{"formula": "ScWB4", "sg": "P6/mmm", "xc": "r2SCAN", "shear modulus [GPa]": 224, "Young's modulus [GPa]": 522, "Poisson ratio": 0.17, "density [g/cm³]": 8.21, "hydrostatic bulk modulus [GPa]": 261, "universal anisotropy index": 0.12}
{"formula": "SrNiCl6", "sg": "R-3m", "xc": "PBEsol+DMFT", "largest lasting moment of a d shell in the paramagnet [μB]": 0.000, "largest instantaneous moment of a d shell [μB]": 1.154}